Simulation summary

antiperovskite Ti$_3$AlN, wavelength: 633, thickness: 10 / GGA-PBEsol / lowest principal plasma energy 2.04 eV / second-highest principal plasma energy divided by the highest 1 / R at 633 nm 55 % / localised surface plasmon Q factor (−ε$_1$/ε$_2$) for 633 nm light 0.00 / CIE L* 79 / color coordinate a* -2
LiCu$_2$Si (Fm$\bar{3}$m), wavelength: 633, thickness: 10 / GGA-PBEsol / lowest principal plasma energy 7.69 eV / second-highest principal plasma energy divided by the highest 1 / energy width ΔE of the transparent range above the lowest plasmon resonance 0.00 eV / R at 633 nm 28 % / localised surface plasmon Q factor (−ε$_1$/ε$_2$) for 633 nm light 0.20 / CIE L* 59